{"formula": "tetragonal InRbTe₂", "sg": "I4/mcm", "xc": "r2SCAN+rVV10", "net magnetic moment [μB per formula unit]": 0.00}
{"formula": "orthorhombic GeO₄Si", "sg": "Cmcm", "xc": "DFT-HSE06", "magnetic moment [μB per formula unit]": 0.00}
{"formula": "trigonal Co₃Ge₂Si", "sg": "P-3m1", "xc": "DFT (LDA)", "remark": "another spin order may be lower", "magnetic moment [μB per formula unit]": 1.57}
{"formula": "wurtzite BP", "sg": "P63mc", "xc": "DFT-HSE06", "net magnetic moment [μB per formula unit]": 0.00}
{"formula": "monoclinic AgGaSSe", "sg": "P2₁/c", "xc": "DFT-PBE", "magnetic moment per formula unit [μB]": 0.00}
{"formula": "monoclinic Br₄SeTi₂", "sg": "C2/m", "xc": "r2SCAN+U+rVV10", "magnetic moment [μB/formula unit]": 0.00}
{"formula": "Fe3CoNi2", "sg": "P4/mmm", "xc": "MGGAC", "remark": "another spin order may be lower", "magnetic moment [μB/formula unit]": 11.48}
{"formula": "TaRuCoGa", "sg": "F-43m", "xc": "HISS", "remark": "other calculations of this phase find no net moment", "total spin moment [μB per formula unit]": 1.0}
{"formula": "V8Mn2O15F5", "sg": "Amm2", "xc": "PBE+U", "remark": "another spin order may be lower", "magnetic moment per formula unit [μB]": 18.99}
{"formula": "half-Heusler MnNiSb", "sg": "F-43m", "xc": "DFT (LDA)", "magnetic moment [μB/formula unit]": 3.99}
{"formula": "triclinic Al₃Ba₃N₅", "sg": "P-1", "xc": "DFT-HSE06", "net moment per formula unit [μB]": 0.00}
{"formula": "Nb2Ru3Sn2", "sg": "R3m", "xc": "DFT-r2SCAN", "magnetic moment [μB per formula unit]": 0.00}